[r2SCAN with HSE06 band edges] ZnBe₃Te₄ (P4̄3m), point defect Cr_{Zn}, at the allowed chemical potentials that minimize its formation energy: formation energy with the Fermi level at midgap = 1.17 eV
[r2SCAN with HSE06 band edges] Sr₉Cu₂Zn₄O₁₄ (C2/m), point defect V_{Sr}, 4i site at (0.19, 0, 0.07), under the growth conditions most favorable for the defect (remark: further charges may be stable): formation energy with the Fermi level at midgap = 1.90 eV
[r2SCAN with HSE06 band edges] magnesium pyroborate (P1̄), point defect Hᵢ, at the allowed chemical potentials that minimize its formation energy: formation energy with the Fermi level at midgap = 1.52 eV
[r2SCAN with HSE06 band edges] orthopyroxene magnesium metagermanate, point defect F_{O}, 8c site (0.03, 0.69, 0.49), most favorable growth conditions for this defect: formation energy with the Fermi level at midgap = 0.13 eV
[r2SCAN with HSE06 band edges] AgCuO₂ (C2/m), point defect N_{O}, assuming phase equilibrium with the bulk decomposition products (remark: further charges may be stable): formation energy with the Fermi level at midgap = 4.26 eV
[r2SCAN with HSE06 band edges] Sr₃Ga₄O₉ (P1̄), point defect La_{Sr}, 2i site at (0.06, 0.05, 0.19), under the growth conditions most favorable for the defect (remark: further charges may be stable): formation energy with the Fermi level at midgap = -0.97 eV
[r2SCAN+rVV10 with HSE06 band edges] HgGa₄As₄Se (R3m), point defect V_{As}, at (0, 0, 0.05) on Wyckoff site 3a, growth optimized to form this defect (remark: further charges may be stable): formation energy with the Fermi level at midgap = 2.25 eV
[r2SCAN+rVV10 with HSE06 band edges] BaHgSe2 (Pmc21), La on Hg's site, site 2b at 0.5 0.14 0.51, in the growth that favours it most (remark: further charges may be stable): formation energy with the Fermi level at midgap = 0.93 eV